| crystal | symmetry | functional | cell volume (hexagonal axes) [Å³] | number of formula units Z |
|---|---|---|---|---|
| Ca<sub>2</sub>MgMoO<sub>6</sub> | R3, No. 146 | DFT (r2SCAN) | 348.3 | 3 |